DFT results

compound; symmetry; case; theory; remark; result
AgMgGaTe3; Cm; -; r2SCAN with spin–orbit coupling; The undoped crystal's own electrons and holes change the coefficient by 10 μV/K or more up to 10¹⁸ per cm³ at 600 K and up to 10¹⁹ at 900 K, and the second set's often at heavier doping and lower temperature too. Those values, of which some even have their sign reversed, hang on the gap, and on giving electrons and holes the same relaxation time. r2SCAN usually makes a gap too narrow. HSE06 gives these bands a gap of 0.97 eV; "Seebeck coefficient along the maximum-conductivity direction at zero doping and T = 300 K -137 μV K⁻¹; Seebeck coefficient along the maximum-conductivity direction at zero doping and T = 600 K -98 μV K⁻¹; Seebeck coefficient along the maximum-conductivity direction at zero doping and T = 900 K -95 μV K⁻¹; 300 K undoped thermopower along the axis of second-highest σ -610 μV K⁻¹; 600 K undoped thermopower along the axis of second-highest σ -321 μV K⁻¹; 900 K undoped thermopower along the axis of second-highest σ -212 μV K⁻¹"
GaZn2CaSi; I-4m2, no. 119; at the lattice parameters of CaZn2AlSi; HSE06; -; density of states within about 0.2 eV of the Fermi energy 0.157 states/eV per atom
SrPd4Sb12; Im-3; -; r2SCAN+rVV10; -; "Pd–Sb nearest-neighbor distance 2.71 Å; Sr–Sb nearest-neighbor distance 3.61 Å"
CuTmSb2; P4/nmm, no. 129; -; r2SCAN; -; "ε_2^inter(3 eV) 20; ε_2^inter(5 eV) 8.7"
SnCu5Mg; P4/mmm, no. 123; at the lattice parameters of MgPt5Sn; r2SCAN; -; density of states within about 0.2 eV of the Fermi energy 0.354 states/eV per atom
HgAg2GeSe2S2; C2, no. 5; -; r2SCAN+rVV10; -; "energy above the convex hull 21 meV/atom; cohesive energy E_c 3.09 eV atom⁻¹; mass density 6.15 g/cm³; DFT+SOC formation energy -0.250 eV atom⁻¹"
Na2KBO3; Pmmn, no. 59; Mg substituting for Na (MgNa), Δμ at the growth limit of lowest defect ΔH_f; r2SCAN with HSE06 band edges; further charges may be stable; "defect formation energy ΔH_D,q (q = +1, E_F = E_V) -2.56 eV; defect formation energy ΔH_D,q (q = -1, E_F = E_V) 7.00 eV"
Bi2Sr2O5; P21/m, no. 11; -; r2SCAN; -; "hole effective mass along the c axis 0.48 m_0; effective mass of holes in the b direction 4.2 m_0"
CuLaGe3; P2/m, no. 10; -; r2SCAN; -; avg. Im ε_inter for λ from 800 to 2500 nm 40
TlBa2ReN4; P21/m; -; r2SCAN; -; "electron occupation of the 6s subshell per thallium atom 1.7; VBM-referenced center of mass of the occupied Tl 6s partial DOS -4.45 eV; electron occupation of the 6p subshell per thallium atom 1.0; VBM-referenced center of mass of the occupied Tl 6p partial DOS -2.33 eV; electron occupation of the 5p subshell per barium atom 5.9; VBM-referenced center of mass of the occupied Ba 5p partial DOS -11.95 eV"
CdPu2O8; C2/m; -; r2SCAN shifted to the HSE06 gap; -; "computed onset–gap separation (E_onset − E_gap) 0.08 eV; direct optical absorption onset E_onset at 10 μm⁻¹ 2.94 eV; absorption coefficient at 589 nm from direct transitions 0.00 per μm; theoretical maximum power conversion efficiency of a 0.5 μm thick solar cell from direct absorption 10.7 %"
Sc2Cu2SeSTe2; C2, no. 5; -; HSE06; -; formation energy per atom -1.10 eV atom⁻¹
stannite SnMnCu2S4; -; Mn 2p3/2 XPS peak; HSE06; -; binding energy relative to the valence band maximum 638.34 eV
GaCr2C; P63/mmc, no. 194; -; r2SCAN0; -; "C33 279 GPa; C44 95.9 GPa; C66 104 GPa"
NbW5; Cmmm; -; r2SCAN; -; "electron occupation of the 4d subshell per niobium atom 4.3; occupied Nb 4d band centre relative to E_F -2.62 eV; electron occupation of the 5d subshell per tungsten atom 4.9; occupied W 5d band centre relative to E_F -2.87 eV"
Ba6SbTe2I3; C2/m; -; r2SCAN+rVV10; metallic, and in good metals electrons carry most of the heat; "Pugh's ductility index (B/G) 1.88; compressional wave velocity 3.06 km/s; speed of sound (transverse waves) 1.71 km/s; average speed of sound 1.90 km/s; T_D 161 K; minimum lattice thermal conductivity κ_min 0.29 W/m·K"
RuRhAu2; F222; -; PBEsol; -; "density of states within about 0.4 eV of the Fermi energy 1.341 states/eV per atom; highest Γ-point phonon frequency of the simulation cell 208.1 cm-1; ΔH_mix relative to RhAu (I41/amd) and RuAu (I41/amd) 24.25 meV/atom"
melilite-type ZnSr2Ge2O7; -; -; r2SCAN; -; "energy above the convex hull 0.0 meV/atom; cohesive energy E_c 5.12 eV atom⁻¹; mass density 4.67 g/cm³"
GaBaH5; F-43m, no. 216; -; PET-OMAD-S+D3(BJ) (machine-learned potential); -; lowest Γ-point phonon frequency excluding acoustic modes (imaginary reported as negative) -250.1 cm-1
SnPd5Ca6; Immm, no. 71; -; r2SCAN; -; "Ca 3d partial density of states at the Fermi level per eV per Ca atom 0.30; Pd 4d partial density of states at the Fermi level per eV per Pd atom 0.15; Sn 5s partial density of states at the Fermi level per eV per Sn atom 0.014; Sn 5p partial density of states at the Fermi level per eV per Sn atom 0.91"
Tl2K2CsH5; C2/m, no. 12; -; SevenNet-l3i5 (machine-learned potential); doubtful: it relaxed to a cell whose proportions differ from the given one's by over 8%; lowest Γ-point phonon frequency excluding acoustic modes (imaginary reported as negative) 21.08 cm-1
AlSiP3; Pnma, no. 62; -; HSE06 with spin–orbit coupling; -; "a-axis Seebeck coefficient α_a (undoped, T = 600 K) -147 μV K⁻¹; a-axis Seebeck coefficient α_a (undoped, T = 900 K) -111 μV K⁻¹; undoped thermopower at 600 K with ∇T along b -787 μV K⁻¹; undoped thermopower at 900 K with ∇T along b -588 μV K⁻¹; undoped thermopower at 600 K with ∇T along c 186 μV K⁻¹; undoped thermopower at 900 K with ∇T along c 175 μV K⁻¹"
BiSm; Fm-3m, no. 225; -; r2SCAN+rVV10; -; "color coordinate L* 70; colour parameter a* 0.00; CIE 1976 b* coordinate -1; C* 1"
CuSi2P3; Imm2, no. 44; -2% isotropic strain within the (100) plane; r2SCAN; -; "length of lattice vector a 3.729 Å; b 10.80 Å; unit-cell edge length c 5.164 Å; mass density 3.396 g/cm³; mean nearest-neighbor separation 2.210 Å; minimum first-shell distance around Cu 2.234 Å"